DFT results

Formula	Space group	System	Functional	Remark	Result
Cu₄RhNb	F4̄3m	-	r²SCAN	-	theoretical band gap 0.00 eV
Zr4IrZn	I422	-	r²SCAN	-	bulk modulus 128 GPa
InAg₃	I4/mmm	-	r²SCAN	-	colour CIELAB (L*) 91; colour CIELAB (a*) 1; colour CIELAB (b*) 6; colour CIELAB (C*) 6
AlNi₅	C2/m	-	r²SCAN	metallic, and in good metals electrons carry most of the heat	bulk over shear modulus 2.17; longitudinal sound speed 6.35 km/s; transverse sound speed 3.39 km/s; mean sound speed 3.79 km/s; Debye temperature 510 K; minimum lattice thermal conductivity 1.5 W/(m K)
Al₂InAsSb₂	P3m1	same cell size and shape as InGa₂AsSb₂	r²SCAN	without LO-TO splitting	highest zone-center phonon 332 cm⁻¹
InGa2AlSe6	C2/c	-	HSE	-	theoretical band gap 1.13 eV
CrMo₈	I4/mmm	-	vdW-DF-C09	doubtful: it includes the strain energy of another functional's geometry	formation energy 0.03 eV per atom
Mg2Cd3S3Te2	R3m	+1.6% uniaxial strain along [11-20]	GGA-PBEsol	-	lowest optical phonon at the zone centre (negative if imaginary) 23.18 cm⁻¹